DFT results

[DFT-PBEsol] iron nickel hafnium oxide FeNiHf2O6 (R3, #146): unit cell volume (hexagonal axes) = 335.7 Å³, number of formula units Z = 3
[vdW-DF-C09] Li2TaSbO6 (R-3): unit cell volume (hexagonal axes) = 320.1 Å³, number of atoms in the cell = 30, volume per atom = 10.67 Å³
[SevenNet-0 (machine-learned potential)] hafnium tungsten cobalt germanide Hf3WCo2Ge3 (Amm2, #38) (remark: doubtful: it relaxed to a cell whose proportions differ from the given one's by over 8%): unit cell volume = 288.7 Å³, number of atoms in the cell = 18
[DFT-PBEsol] barium strontium iron nitride BaSrFe2N6 (Fm-3m, #225): unit cell volume = 450.4 Å³, number of formula units Z = 4, volume per atom = 11.26 Å³
[DFT-r2SCAN] Y-Mg-Zn compound Y2Mg2Zn15 (R-3m, #166): unit cell volume (hexagonal axes, Z = 3) = 914.3 Å³
[PET-MAD-S 1.6 (machine-learned potential)] NaHSe (sodium hydrogen selenide) (P2_1/m, #11): unit cell volume = 115.4 Å³, number of atoms in the cell = 6
[Stillinger-Weber (force field)] CdZn3Se3Te (P3m1, #156): unit cell volume (8 atoms) = 201.9 Å³, volume per atom = 25.24 Å³
[DFT-r2SCAN] Hf3ZrC2N2 (P4mm, #99): unit cell volume = 97.44 Å³, number of atoms in the cell = 8, volume per atom = 12.18 Å³